Crystal; Symmetry; System; Functional; Remark; Result
PdAuAgSn; I-4m2, No. 119; -; PET-OMat-S (machine-learned potential); doubtful: it relaxed to a cell whose proportions differ from the given one's by over 8%; "VRH shear modulus G 14.38 GPa; Young's modulus (Voigt–Reuss–Hill average) 41.23 GPa; second-order elastic constant C11 142.1 GPa; second-order elastic constant C12 65.33 GPa; second-order elastic constant C13 101.6 GPa; second-order elastic constant C33 106.0 GPa"
ordered SnSe0.75S1.25; Cm, No. 8; -; HSE06+D3(BJ); -; atomic volume 22.9 A^3/atom
YPd4Cu6Au2; Immm, No. 71; (101)-oriented surface; DFT (r2SCAN); -; surface energy per unit area 1.49 J m⁻²
Rb2Tl2PoO6; C2/m, No. 12; -; DFT (r2SCAN); -; calculated electronic band gap 1.91 eV
NaGaO2; Pna21; -; hybrid DFT (HSE06); -; "calculated smallest direct gap 4.66 eV; calculated SOC-corrected band gap 4.65 eV"
La2Rh2Ga; C2/c, No. 15; -; DFT (r2SCAN); -; "unscreened free-carrier plasma energy ħω_p 2.40 eV; smallest eigenvalue of the unscreened plasma frequency tensor 2.25 eV; lowest plasmon energy ħω_pl 11.48 eV; opaque-surface solar absorptance α_sol 44 %; fraction of daylight transmitted by a 10-nm-thick film 24 %; width of the hyperbolic region 0.00 eV"
CuCoSe4; P21/c, No. 14; -; DFT (r2SCAN); -; "electric field gradient (EFG) V_zz at copper nuclei 0.98 ×10²¹ V/m²; η of the EFG at Cu 0.90; absolute value of eQV_zz/h at the copper nucleus 5.20 MHz; highest-frequency Cu NQR line 2.92 MHz; electric field gradient (EFG) V_zz at cobalt nuclei -2.14 ×10²¹ V/m²; η of the EFG at Co 0.49"
NaScTi2O6; R3, No. 146; -; PBE0; -; atomic volume 13.2 A^3/atom
Zn3CoN; P4/mmm, No. 123; +1% uniaxial strain along [001]; DFT (PBEsol); -; "density of states within about 0.2 eV of the Fermi energy 0.377 states/eV per atom; near-E_F spin polarization -1.96 %; largest atomic spin magnetic moment 0.576 μ_B; E_strain 0.923 meV per atom; uniaxial tensile stress (negative in compression) 2.445 GPa"
Al3SbTe2; I4/mmm, No. 139; -; DFT (r2SCAN); -; density of states within about 0.4 eV of the Fermi energy 0.284 states/eV per atom
ordered Ba0.75Sr0.25S; P4/mmm, No. 123; (110)-oriented surface, top layer Ba3SrS4, then Ba3SrS4, from the bulk band edges; r2SCAN+rVV10; -; surface ionization energy 4.65 eV
RbLiSrCl4; P21/m, No. 11; -; r2SCAN+rVV10; -; "Rb 4p PDOS per atom integrated over occupied states 6.0; mean energy of the filled rubidium 4p states measured from the valence band edge -8.58 eV; Cl 3p PDOS per atom integrated over occupied states 5.8; mean energy of the filled chlorine 3p states measured from the valence band edge -1.17 eV"
SnS2O8; C2/m, No. 12; at 1 GPa; GW (G0W0@HSE06); -; calculated electronic band gap 6.50 eV
MnAl; Pm-3m, No. 221; +1% biaxial strain in the (111) plane; DFT (r2SCAN); -; atomic volume 14.3 A^3/atom
WFe2Be; Fm-3m, No. 225; -; DFT (r2SCAN); -; "Drude plasma energy ħΩ_p 3.09 eV; RMS Fermi velocity 3.62 ×10⁵ m/s; ρλ 19.8 ×10⁻¹⁶ Ω m²"
Lu on an a-HfO2 substrate; -; -; r2SCAN with HSE06 band edges; "a learned potential made the glass; doubtful"; p-type Schottky barrier height 4.51 eV